First-principles data

hexagonal InSc3N2 in P63/mmc by DFT-r2SCAN -> combined compliance S11 + S12 (0 K) 3.11 1/TPa, compliance coefficient S13 (0 K) -0.64 1/TPa, compliance coefficient S33 (0 K) 4.26 1/TPa
orthorhombic scandium digermanide (ScGe2) in Cmcm by DFT-r2SCAN -> compliance coefficient S11 (0 K) 8.06 1/TPa, compliance coefficient S22 (0 K) 11.7 1/TPa, compliance coefficient S33 (0 K) 6.29 1/TPa, compliance coefficient S12 (0 K) -3.37 1/TPa, compliance coefficient S13 (0 K) -1.76 1/TPa, compliance coefficient S23 (0 K) -1.74 1/TPa
willemite (zinc silicate) by DFT-r2SCAN -> combined compliance S11 + S12 (0 K) 4.46 1/TPa, compliance coefficient S13 (0 K) -1.70 1/TPa, compliance coefficient S33 (0 K) 5.28 1/TPa
TaAs in I41md by DFT-r2SCAN -> combined compliance S11 + S12 (0 K) 2.88 1/TPa, compliance coefficient S13 (0 K) -1.38 1/TPa, compliance coefficient S33 (0 K) 5.18 1/TPa
WC-type niobium nitride by DFT-r2SCAN -> combined compliance S11 + S12 (0 K) 1.32 1/TPa, compliance coefficient S13 (0 K) -0.22 1/TPa, compliance coefficient S33 (0 K) 1.33 1/TPa
tetragonal Rh2CaGe2 in I4/mmm by DFT-r2SCAN -> combined compliance S11 + S12 (0 K) 4.44 1/TPa, compliance coefficient S13 (0 K) -1.88 1/TPa, compliance coefficient S33 (0 K) 7.71 1/TPa
2H-tungsten diselenide by r2SCAN+rVV10 -> combined compliance S11 + S12 (0 K) 4.18 1/TPa, compliance coefficient S13 (0 K) -0.95 1/TPa, compliance coefficient S33 (0 K) 21.6 1/TPa
anti-CdI2-type dititanium oxide by DFT-r2SCAN -> combined compliance S11 + S12 (0 K) 2.64 1/TPa, compliance coefficient S13 (0 K) -0.83 1/TPa, compliance coefficient S33 (0 K) 3.24 1/TPa